Simulation summary

Rb2AgAs3Se6 (P21/c, #14), V(Ag) center
functional: r²SCAN+rVV10 with HSE06 band edges
remark: further charges may be stable
ZPL of the conduction-band-to-defect transition (initial charge state 0): 1.56 eV
relaxation energy for electron capture in charge state 0: 0.51 eV
mean phonon energy E_ph for capture of an electron by the 0 charge state: 15 meV
lower-bound estimate of the Huang–Rhys parameter S for electron trapping in charge state 0: 34.0
classical barrier for nonradiative electron capture in the 0 charge state: 0.54 eV
photoluminescence peak energy for radiative recombination of a conduction-band electron with the defect in charge state 0: 1.05 eV

Pd6CuSb2 (C2/m, #12)
functional: r²SCAN
ρ × λ (worst axis): 16.0 ×10⁻¹⁶ Ω m²